Simulation summary

We ran HSEsol on a neutral Ca interstitial in Ca2MgZn3 (space group R-3m) (24-atom cell) and found that its density of states within about 0.4 eV of the Fermi level is 0.418 states/eV per atom.

We ran LAK on a Ca-on-Mg substitution in Mg2 Pt3 Si1 (space group R-3m) (1 in 8) and found that its density of states within about 0.4 eV of the Fermi level is 0.260 states/eV per atom.

When an Ag-on-Cu substitution in Al1 Cu2 Pt1 Sc4 (space group R-3m) (1 in 8) is calculated with PBEsol, the density of states within about 0.4 eV of the Fermi level is 0.678 states/eV per atom.

When Cu1 Ni2 Sn1 (space group P4/mmm) is calculated with HSE06, the density of states within about 0.4 eV of the Fermi level is 0.344 states/eV per atom and the highest zone-centre vibration of the computed cell is 247.5 cm⁻¹.

When Hf1 S6 Sn3 Te2 (space group P3m1) is calculated with rSCAN, the density of states within about 0.4 eV of the Fermi level is 0.180 states/eV per atom.

When Se1 Sn2 Ta1 Te7 V1 (space group Pm) (at 2 GPa) is calculated with vdW-DF2, the density of states within about 0.4 eV of the Fermi level is 0.665 states/eV per atom.

We ran PBEsol on a neutral Ga vacancy defect (5-fold site) in Ca2 Cu4 Ga3 Zn1 (space group P-4m2) (30-atom cell) and found that its density of states within about 0.4 eV of the Fermi level is 0.477 states/eV per atom.

We ran r2SCAN on Mo1 Zr2 (space group Fmmm) and found that its density of states within about 0.4 eV of the Fermi level is 1.378 states/eV per atom, its Drude plasma energy (mean over directions) is 5.291 eV and its resistivity times mean free path, ρλ (mean over directions) is 6.911 10⁻¹⁶ Ω m².

We ran HSE06 on Br3 Ca2 O2 (space group C2/m) and found that its density of states within about 0.4 eV of the Fermi level is 0.339 states/eV per atom and its highest zone-centre vibration of the computed cell is 1218 cm⁻¹.

When a W-on-Fe substitution (15-fold site) in xifengite (Fe5Si3) (1 in 20) is calculated with r2SCAN, the density of states within about 0.4 eV of the Fermi level is 0.545 states/eV per atom, the spin polarisation near the Fermi level is -45.97 %, the net spin moment of the cell is 37.65 μB and the largest spin moment on one atom is 2.885 μB.

When neutral antisite Sc on the Mn sublattice in Al1 Mn1 Sc1 (space group Imma) (36-atom cell) is calculated with HSE06, the density of states within about 0.4 eV of the Fermi level is 0.598 states/eV per atom, the spin polarisation near the Fermi level is -33.29 %, the net spin moment of the cell is 34.67 μB and the largest spin moment on one atom is 3.749 μB.

When Au6 Bi3 In2 Sb1 (space group Pm) is calculated with GAM, the density of states within about 0.4 eV of the Fermi level is 0.369 states/eV per atom.